Computed values

compound  space group  theory  result
Zn$_{2}$Si  #225  LDA  unit cell volume (12 atoms) 189.8 Å³
La$_{4}$Mg  #139  r2SCAN  volume of the unit cell (10 atoms) 358.2 Å³
TaNbTiN3  P-62m  PET-OMat-S (machine-learned potential)  volume of the conventional unit cell (Z = 2) 134.5 Å³; volume per atom 11.21 Å³
MnTaO$_{3}$F  #7  r2SCAN+U  volume of the unit cell (12 atoms) 145.8 Å³
CaIn$_{2}$GaAl  #119  HSE06  unit-cell volume (Z = 2) 247.3 Å³
ordered Hf$_{0.5}$Ti$_{0.5}$Se$_{2}$  #5  r2SCAN+D3(BJ)  cell volume 1132 Å³; number of atoms in the cell 48; volume per atom 23.58 Å³
MgAl$_{2}$Se$_{2}$S$_{2}$  #5  PBEsol  cell volume 322.9 Å³; number of atoms in the cell 14; volume per atom 23.06 Å³
CaZnAgGa  #216  PBEsol  cell volume 299.5 Å³; number of atoms in the cell 16; volume per atom 18.72 Å³
AuIn5Se8  P-42m  r2SCAN+rVV10  unit-cell volume (Z = 1) 391.4 Å³; volume per atom 27.96 Å³
Ca$_{2}$Au$_{9}$Sn  #166  r2SCAN  unit cell volume (hexagonal axes) 749.5 Å³; number of atoms in the cell 36; volume per atom 20.82 Å³
Ni$_{2}$Au  #147  r2SCAN  conventional cell volume 931.0 Å³; number of atoms in the cell 72
M'-fergusonite EuTaO₄  -  r2SCAN  cell volume 152.4 Å³; number of formula units Z 2; volume per atom 12.70 Å³
LaNi$_{2}$Si$_{2}$  #139  CHGNet 0.3.0 (machine-learned potential)  cell volume V 163.6 Å³; number of atoms in the cell 10; volume per atom 16.36 Å³
NbO2  I41/a  PBE  volume of the unit cell (Z = 16) 570.1 Å³
IrIn$_{2}$BiO$_{8}$  #65  SevenNet-l3i5 (machine-learned potential)  conventional cell volume (24 atoms) 317.0 Å³
Y$_{3}$Ge$_{2}$Si$_{2}$  #2  PET-OMAD-S (machine-learned potential)  cell volume 144.5 Å³; number of formula units Z 1
Ba$_{2}$Zn$_{3}$In$_{5}$  #72  r2SCAN  volume of the unit cell (40 atoms) 1059 Å³
SiGe$_{2}$N$_{4}$  #11  LDA  volume of the conventional unit cell 158.5 Å³; number of atoms in the cell 14
Cs2KAgF6  Fm-3m  PBEsol  volume of the conventional unit cell 771.6 Å³; number of formula units Z 4
K3NaCr2O8  P-3m1  MACE-MPA-0 (machine-learned potential)  unit cell volume 236.1 Å³; number of formula units Z 1
NaSbF$_{6}$  #225  LDA  cell volume (Z = 4) 554.5 Å³
Li$_{2}$MgGa  #225  PBEsol  conventional cell volume (Z = 4) 259.0 Å³; volume per atom 16.19 Å³
BaSn$_{2}$Ge  #121  PBEsol  volume of the unit cell 900.0 Å³; number of atoms in the cell 32
Zn$_{3}$InAlS$_{6}$  #160  r2SCAN+D3(BJ)  unit-cell volume (hexagonal axes, 33 atoms) 661.3 Å³